Simulation summary

At the r2SCAN level, NbRh4In3 [I4/mmm] shows an average partial charge on niobium by Bader partitioning of 1.41 e, an average partial charge on rhodium by Bader partitioning of -0.78 e and an average partial charge on indium by Bader partitioning of 0.57 e.
At the r2SCAN level, VSnSb [Fmmm] shows an average partial charge on vanadium by Bader partitioning of 0.73 e, an average partial charge on tin by Bader partitioning of -0.23 e and an average partial charge on antimony by Bader partitioning of -0.49 e.
According to r2SCAN+rVV10, C28H30MnN6O8S2 [P-1] has an average partial charge on nitrogen by Bader partitioning of -1.36 e, an average partial charge on hydrogen by Bader partitioning of 0.14 e, an average partial charge on manganese by Bader partitioning of 1.58 e, an average partial charge on carbon by Bader partitioning of 0.42 e, an average partial charge on oxygen by Bader partitioning of -1.20 e and an average partial charge on sulfur by Bader partitioning of 0.14 e.
According to r2SCAN, Sc4Pt5 [P63/mcm] has an average partial charge on scandium by Bader partitioning of 1.66 e and an average partial charge on platinum by Bader partitioning of -1.33 e.
According to r2SCAN, Y8Ge3Se4S [R-3m] has an average partial charge on yttrium by Bader partitioning of 1.76 e, an average partial charge on germanium by Bader partitioning of -2.13 e, an average partial charge on selenium by Bader partitioning of -1.52 e and an average partial charge on sulfur by Bader partitioning of -1.60 e.
At the r2SCAN level, SrLaAuIn [F-43m] shows an average partial charge on strontium by Bader partitioning of 1.33 e, an average partial charge on lanthanum by Bader partitioning of 1.37 e, an average partial charge on gold by Bader partitioning of -1.47 e and an average partial charge on indium by Bader partitioning of -1.23 e.
According to r2SCAN, Y2Ni3CuGa4 [P-4m2] has an average partial charge on yttrium by Bader partitioning of 1.75 e, an average partial charge on nickel by Bader partitioning of -0.76 e, an average partial charge on copper by Bader partitioning of -0.44 e and an average partial charge on gallium by Bader partitioning of -0.20 e.
At the r2SCAN+rVV10 level, C20H14F2N2 [P21/c] shows an average partial charge on carbon by Bader partitioning of 0.15 e, an average partial charge on hydrogen by Bader partitioning of 0.07 e, an average partial charge on nitrogen by Bader partitioning of -1.30 e and an average partial charge on fluorine by Bader partitioning of -0.69 e.
According to r2SCAN, CuMnAsS4 [Imma] has an average partial charge on copper by Bader partitioning of 0.62 e, an average partial charge on manganese by Bader partitioning of 1.32 e, an average partial charge on arsenic by Bader partitioning of 0.97 e and an average partial charge on sulfur by Bader partitioning of -0.73 e.
According to r2SCAN, LiCdPaS4 [Imma] has an average partial charge on lithium by Bader partitioning of 0.90 e, an average partial charge on cadmium by Bader partitioning of 1.02 e, an average partial charge on protactinium by Bader partitioning of 2.38 e and an average partial charge on sulfur by Bader partitioning of -1.07 e.
At the r2SCAN level, Al(TeO3)F [P21/c] shows an average partial charge on aluminum by Bader partitioning of 2.61 e, an average partial charge on tellurium by Bader partitioning of 2.49 e, an average partial charge on oxygen by Bader partitioning of -1.40 e and an average partial charge on fluorine by Bader partitioning of -0.90 e.
At the r2SCAN level, PbZn(SO4)2 [R-3] shows an average partial charge on lead by Bader partitioning of 1.59 e, an average partial charge on zinc by Bader partitioning of 1.51 e, an average partial charge on sulfur by Bader partitioning of 4.06 e and an average partial charge on oxygen by Bader partitioning of -1.40 e.